Simulation summary

Within r2SCAN, the Mg-Ru-Pt-Sn compound Mg₃Ru₂PtSn₃ (P6̄2m) is found to have a magnitude of CQ(Ru) of 68.1 MHz, a highest Ru NQR frequency of 20.4 MHz, a Sn-site Vzz of 10.5 ×10²¹ V/m² and a quadrupole asymmetry parameter for tin of 0.42.